Simulation summary

Ni1.5Mn1.5V2O8 in No. 64, chemically disordered alloy by r2SCAN+U -> mean abs. μ_spin in Mn spheres 4.10 μB, mean abs. μ_spin in Ni spheres 1.69 μB
LaSc0.25Pd0.75O3 in Pnma, random alloy by r²SCAN -> mean abs. μ_spin in Pd spheres 0.16 μB
Pd0.75Ir0.25F4 in No. 43, chemically disordered alloy by r²SCAN -> mean abs. μ_spin in Ir spheres 0.52 μB
Gd0.625Ca0.375TiO3 in Pnma, random alloy by r2SCAN+U -> mean abs. μ_spin in Gd spheres 6.84 μB, mean abs. μ_spin in Ti spheres 0.43 μB